Calculated properties

Q: What does PBEsol+DMFT give for LaNb2O6 (C2/m, no. 12)?
A: The maximum long-time d-shell magnetic moment in the paramagnetic phase is 0.004 μ_B, the maximum instantaneous local moment of a d shell is 1.409 μ_B and the quasiparticle mass renormalization is 1.108.

Q: What does PBEsol+DMFT give for MgIrNi2C (P4/mmm, no. 123)?
A: The maximum long-time d-shell magnetic moment in the paramagnetic phase is 0.087 μ_B, the maximum instantaneous local moment of a d shell is 0.987 μ_B and the quasiparticle mass renormalization is 1.241.

Q: What does PBEsol+DMFT give for LaNiAs2 (P4/nmm, no. 129) (+2% biaxial strain in the (001) plane, other dimensions held)?
A: The maximum long-time d-shell magnetic moment in the paramagnetic phase is 0.099 μ_B, the maximum instantaneous local moment of a d shell is 1.008 μ_B and the quasiparticle mass renormalization is 1.212.

Q: What does PBEsol+DMFT give for Rh6MnCuGa8 (I4/mmm)?
A: The maximum long-time d-shell magnetic moment in the paramagnetic phase is 2.191 μ_B and the maximum instantaneous local moment of a d shell is 2.708 μ_B.

Task: estimate the PBEsol+DMFT result for PtNi12Sb3 (P4/mmm, no. 123).
Answer: maximum long-time d-shell magnetic moment in the paramagnetic phase 0.272 μ_B and maximum instantaneous local moment of a d shell 1.057 μ_B

Q: What does PBEsol+DMFT give for the (10-10) face of Y3NiGa3Sn2 (P-62m, no. 189) (6.2 Å film)?
A: The maximum long-time d-shell magnetic moment in the paramagnetic phase is 0.038 μ_B, the maximum instantaneous local moment of a d shell is 1.021 μ_B and the quasiparticle mass renormalization is 1.033.

Q: What does PBEsol+DMFT give for TiPtS2Se2 (P-3m1, no. 164) (at 6 GPa)?
A: The maximum long-time d-shell magnetic moment in the paramagnetic phase is 0.077 μ_B, the maximum instantaneous local moment of a d shell is 1.491 μ_B and the quasiparticle mass renormalization is 1.079.

Q: What does PBEsol+DMFT give for wolframite-type NiMoO4 (+2.4% uniaxial strain along [100], other dimensions held) (remark: not the ground state)?
A: The maximum long-time d-shell magnetic moment in the paramagnetic phase is 1.848 μ_B and the maximum instantaneous local moment of a d shell is 1.895 μ_B.

Q: What does PBEsol+DMFT give for NiFe (P2/m, no. 10)?
A: The maximum long-time d-shell magnetic moment in the paramagnetic phase is 1.949 μ_B and the maximum instantaneous local moment of a d shell is 2.441 μ_B.

Q: What does PBEsol+DMFT give for NbIr2 (C2/m)?
A: The maximum long-time d-shell magnetic moment in the paramagnetic phase is 0.069 μ_B, the maximum instantaneous local moment of a d shell is 1.706 μ_B and the quasiparticle mass renormalization is 1.033.

Task: estimate the PBEsol+DMFT result for FeNi2Te4 (C2/m, no. 12) (+2% biaxial strain in the (001) plane).
Answer: maximum long-time d-shell magnetic moment in the paramagnetic phase 0.919 μ_B, maximum instantaneous local moment of a d shell 1.900 μ_B and quasiparticle mass renormalization 1.648

Task: estimate the PBEsol+DMFT result for Co3SiTe4 (I-42m, no. 121).
Answer: maximum long-time d-shell magnetic moment in the paramagnetic phase 0.741 μ_B, maximum instantaneous local moment of a d shell 1.529 μ_B and quasiparticle mass renormalization 1.958

Q: What does PBEsol+DMFT give for PdZrMoSe6 (P3m1, no. 156)?
A: The maximum long-time d-shell magnetic moment in the paramagnetic phase is 0.445 μ_B, the maximum instantaneous local moment of a d shell is 1.948 μ_B and the quasiparticle mass renormalization is 1.268.

Task: estimate the PBEsol+DMFT result for TiVRuSn (F-43m).
Answer: maximum long-time d-shell magnetic moment in the paramagnetic phase 2.584 μ_B and maximum instantaneous local moment of a d shell 2.942 μ_B

Q: What does PBEsol+DMFT give for NiCr2SnO6 (R3, no. 146) (-0.75% biaxial strain in the (11-20) plane)?
A: The maximum long-time d-shell magnetic moment in the paramagnetic phase is 2.929 μ_B and the maximum instantaneous local moment of a d shell is 3.063 μ_B.

Q: What does PBEsol+DMFT give for L12 CrNi3 (Pm-3m, no. 221)?
A: The maximum long-time d-shell magnetic moment in the paramagnetic phase is 2.711 μ_B and the maximum instantaneous local moment of a d shell is 3.207 μ_B.

Task: estimate the PBEsol+DMFT result for Pd3Si4 (C2/m, no. 12) (+3% biaxial strain in the (100) plane).
Answer: maximum long-time d-shell magnetic moment in the paramagnetic phase 0.000 μ_B, maximum instantaneous local moment of a d shell 0.764 μ_B and quasiparticle mass renormalization 1.008

Task: estimate the PBEsol+DMFT result for K2CaMn2Te4 (Cm, no. 8).
Answer: maximum long-time d-shell magnetic moment in the paramagnetic phase 4.783 μ_B and maximum instantaneous local moment of a d shell 4.806 μ_B

Task: estimate the PBEsol+DMFT result for CaFe2C2 (I4/mmm, no. 139) (at 2 GPa).
Answer: maximum long-time d-shell magnetic moment in the paramagnetic phase 0.178 μ_B, maximum instantaneous local moment of a d shell 1.682 μ_B and quasiparticle mass renormalization 1.279

Task: estimate the PBEsol+DMFT result for NbW3S4Te4 (Pm, no. 6).
Answer: maximum long-time d-shell magnetic moment in the paramagnetic phase 0.142 μ_B, maximum instantaneous local moment of a d shell 1.712 μ_B and quasiparticle mass renormalization 1.048

Task: estimate the PBEsol+DMFT result for VMoN (Imma, no. 74) (on the lattice of TiMoN).
Answer: maximum long-time d-shell magnetic moment in the paramagnetic phase 0.245 μ_B, maximum instantaneous local moment of a d shell 1.831 μ_B and quasiparticle mass renormalization 1.306

Q: What does PBEsol+DMFT give for Cu2NiO2 (R-3m, no. 166)?
A: The maximum long-time d-shell magnetic moment in the paramagnetic phase is 1.699 μ_B and the maximum instantaneous local moment of a d shell is 1.801 μ_B.

Task: estimate the PBEsol+DMFT result for MnGe (P213).
Answer: maximum long-time d-shell magnetic moment in the paramagnetic phase 1.851 μ_B, maximum instantaneous local moment of a d shell 2.606 μ_B and quasiparticle mass renormalization 4.031

Task: estimate the PBEsol+DMFT result for VRuO4 (Cmmm, no. 65).
Answer: maximum long-time d-shell magnetic moment in the paramagnetic phase 0.391 μ_B, maximum instantaneous local moment of a d shell 1.497 μ_B and quasiparticle mass renormalization 1.412

Q: What does PBEsol+DMFT give for Gd2CuO4 (I4/mmm, no. 139) (-1.6% uniaxial strain along [100])?
A: The maximum long-time d-shell magnetic moment in the paramagnetic phase is 0.220 μ_B, the maximum instantaneous local moment of a d shell is 0.787 μ_B and the quasiparticle mass renormalization is 1.937.

Task: estimate the PBEsol+DMFT result for NbCuTe2 (P2_1/m, no. 11).
Answer: maximum long-time d-shell magnetic moment in the paramagnetic phase 0.114 μ_B, maximum instantaneous local moment of a d shell 1.732 μ_B and quasiparticle mass renormalization 1.092

Q: What does PBEsol+DMFT give for HfPd6Ag (P4/mmm, no. 123)?
A: The maximum long-time d-shell magnetic moment in the paramagnetic phase is 0.039 μ_B and the maximum instantaneous local moment of a d shell is 0.596 μ_B.

Task: estimate the PBEsol+DMFT result for Ti2CrCN2 (Fmm2, no. 42) (at 4 GPa).
Answer: maximum long-time d-shell magnetic moment in the paramagnetic phase 2.319 μ_B and maximum instantaneous local moment of a d shell 2.746 μ_B

Q: What does PBEsol+DMFT give for CuO (F-43m) (-2.4% uniaxial strain along [110])?
A: The maximum long-time d-shell magnetic moment in the paramagnetic phase is 0.934 μ_B and the maximum instantaneous local moment of a d shell is 0.972 μ_B.

Task: estimate the PBEsol+DMFT result for a neutral Ir-site vacancy (VIr) (site 1 of 3) in FeIr7 (Fm-3m, no. 225) (32-atom cell).
Answer: maximum long-time d-shell magnetic moment in the paramagnetic phase 1.213 μ_B and maximum instantaneous local moment of a d shell 2.196 μ_B

Task: estimate the PBEsol+DMFT result for a substitutional Re impurity at the Mn site (ReMn) in MnAgIn2Te4 (I-42m, no. 121) (1 in 4).
Answer: maximum long-time d-shell magnetic moment in the paramagnetic phase 4.252 μ_B and maximum instantaneous local moment of a d shell 4.303 μ_B

Task: estimate the PBEsol+DMFT result for LaMnSiN (P4/nmm, no. 129) (-2.4% uniaxial strain along [001]).
Answer: maximum long-time d-shell magnetic moment in the paramagnetic phase 1.500 μ_B, maximum instantaneous local moment of a d shell 2.366 μ_B and quasiparticle mass renormalization 3.928